{"formula": "TiRhGaFe₂Mn₇Mg₁₁Ge₇O₄₀", "sg": "R3m", "xc": "r²SCAN+U", "signed distance to the hull of all other phases (positive above) [meV atom⁻¹]": 28}
{"formula": "Zn5In4As4Te5", "sg": "Imm2", "xc": "r²SCAN+rVV10", "signed distance to the hull of all other phases (positive above) [meV atom⁻¹]": 7}
{"formula": "AgCu₅Co₄La₂", "sg": "Cmmm", "xc": "DFT (r2SCAN)", "signed distance to the hull of all other phases (positive above) [meV atom⁻¹]": 80, "DOS(E_F) [per eV per atom]": 0.50}
{"formula": "2H-barium nickelate", "sg": "P6₃/mmc", "xc": "DFT (r2SCAN)", "signed distance to the hull of all other phases (positive above) [meV atom⁻¹]": -106}
{"formula": "NbTa₂O₈", "sg": "P2", "xc": "DFT (r2SCAN)", "signed distance to the hull of all other phases (positive above) [meV atom⁻¹]": 41}
{"formula": "AlLaSrGeO₆", "sg": "P4/nmm", "xc": "DFT (r2SCAN)", "signed distance to the hull of all other phases (positive above) [meV atom⁻¹]": 22}
{"formula": "Ca₂Sr₂Ba₂H₇Cl₄F", "sg": "Pmm2", "xc": "DFT (r2SCAN)", "signed distance to the hull of all other phases (positive above) [meV atom⁻¹]": 39}
{"formula": "BiSbO₃", "sg": "Pna2₁", "xc": "DFT (r2SCAN)", "remark": "with spin-orbit coupling", "signed distance to the hull of all other phases (positive above) [meV atom⁻¹]": 43}